At the PBEsol level, BaZnGa2Mg [I-4m2] shows a ρ0λ within the basal plane of 16.88 10⁻¹⁶ Ω m², a ρ0λ along c of 13.77 10⁻¹⁶ Ω m², an isotropic Poisson ratio (VRH) of 0.224, a polycrystalline P-wave velocity of 4.126 km/s, a transverse elastic wave velocity in the polycrystal of 2.462 km/s and a θD from elastic constants of 285.4 K.
According to r²SCAN, AgCu [R-3m] (fixed PtCu cell) has a ρ0λ within the basal plane of 7.308 10⁻¹⁶ Ω m² and a ρ0λ along c of 7.802 10⁻¹⁶ Ω m².
At the PBEsol level, NbRu [P4/nmm] shows a ρ0λ within the basal plane of 7.272 10⁻¹⁶ Ω m² and a ρ0λ along c of 16.92 10⁻¹⁶ Ω m².
According to AM05, Cu [Fm-3m] (+1% uniaxial strain along [001]) has a ρ0λ within the basal plane of 6.537 10⁻¹⁶ Ω m², a ρ0λ along c of 6.519 10⁻¹⁶ Ω m², a strain energy Es of 0.202 meV atom⁻¹ and a uniaxial stress σ (positive in tension) of 0.741 GPa.